Simulation summary

## triclinic NiAgSO4F [P-1], neutral point defect V_{F}, 32-atom cell
PBEsol+DMFT results
largest persistent d-electron local moment in the paramagnet: 1.909 μ_B
maximum equal-time d-shell moment: 1.934 μ_B